Calculated properties

| Crystal | Symmetry | Functional | Result |
|---|---|---|---|
| TlPdBr3 | C2/c | r2SCAN+rVV10 | Tl 6s orbital occupancy per atom 2.0; normalized first moment of the occupied Tl 6s projected density of states about the VBM -3.98 eV; Tl 6p orbital occupancy per atom 0.8; Pd 4d orbital occupancy per atom 8.9; normalized first moment of the occupied Pd 4d projected density of states about the VBM -2.01 eV; Br 4p orbital occupancy per atom 5.3 |
| AuICl4 | C2/c | r2SCAN+rVV10 | Au 5d orbital occupancy per atom 9.0; normalized first moment of the occupied Au 5d projected density of states about the VBM -4.12 eV; I 5p orbital occupancy per atom 4.7; normalized first moment of the occupied I 5p projected density of states about the VBM -1.19 eV; Cl 3p orbital occupancy per atom 5.3; normalized first moment of the occupied Cl 3p projected density of states about the VBM -2.51 eV |